| formula | space group | functional | result |
|---|---|---|---|
| Zr$_4$Rh$_7$Ga$_6$ intermetallic | Im$\bar{3}$m | r²SCAN | quadrupole coupling size (Ga) 1.01 MHz; highest NQR line (Ga) 0.507 MHz |
| ZrRuPdGa | I-4m2 | r²SCAN | quadrupole coupling size (Ru) 25.0 MHz; highest NQR line (Ru) 7.51 MHz; field gradient Vzz (Pd) 3.08 ×10²¹ V/m²; field gradient's asymmetry (Pd) 0.00; quadrupole coupling size (Pd) 49.1 MHz; highest NQR line (Pd) 14.7 MHz |
| ErZnGa | P63mc | r²SCAN | quadrupole coupling size (Ga) 17.4 MHz; highest NQR line (Ga) 8.69 MHz |
| Li2GaAlSi2O8·2H2O | P21 | r²SCAN | quadrupole coupling size (Al) 2.55 MHz; highest NQR line (Al) 0.746 MHz |